DFT results

- orthorhombic GaIrO<sub>4</sub> (Cmmm): r2SCAN meta-GGA total magnetic moment 0.00 μB/formula unit
- monoclinic KNaMn<sub>2</sub>Cl<sub>6</sub> (C2/c): r2SCAN+U+rVV10 magnetic moment 0.00 μB per formula unit
- tetragonal NaAcS<sub>2</sub> (I4<sub>1</sub>/amd): HSEsol total spin moment 0.00 μB/formula unit
- B2 MnPd (Pm-3m): DFT (PBE) magnetic moment 0.00 μB per formula unit
- NaBO2 (R-3c): HSE06 hybrid DFT total spin moment 0.00 μB per formula unit
- tetragonal URuIr<sub>2</sub> (P4/mmm): r2SCAN meta-GGA net moment per formula unit 0.00 μB
- trigonal BaOsAsO<sub>6</sub> (P312): GAM (remark: not the ground state) magnetic moment per formula unit 2.89 μB
- HgCdAsBr (I212121): r2SCAN meta-GGA magnetic moment 0.00 μB/formula unit
- monoclinic CoRh<sub>2</sub>Pd<sub>12</sub> (C2/m): HISS (remark: doubtful: the cells may be in different spin or electronic states, so their differences needn't come from the stated change; another spin order may be lower) magnetic moment per formula unit 9.99 μB
- tetragonal Co<sub>6</sub>PtNi (P4/mmm): DFT (PBEsol) (remark: another spin order may be lower) total magnetic moment 10.94 μB per formula unit
- orthorhombic V<sub>2</sub>FeNi<sub>9</sub> (Immm): DFT (PBEsol) (remark: another spin order may be lower) net magnetic moment 3.55 μB per formula unit
- Ba5Ir2 (C2/c): r2SCAN meta-GGA magnetic moment per formula unit 0.00 μB
- triclinic La<sub>12</sub>BiCuMg<sub>5</sub>Pt<sub>5</sub>O<sub>36</sub> (P-1): r2SCAN meta-GGA total magnetic moment 0.00 μB per formula unit
- orthorhombic ScVO<sub>2</sub>Cl<sub>2</sub> (Pmm2): r2SCAN+D3(BJ) (remark: other calculations of this phase find no net moment) magnetic moment 2.00 μB per formula unit
- rhombohedral BaCu<sub>2</sub>Ga (R-3m): r2SCAN meta-GGA total magnetization 0.00 μB per formula unit
- LiNi2IO6 (R3): HSE06 hybrid DFT total spin moment per formula unit 0.00 μB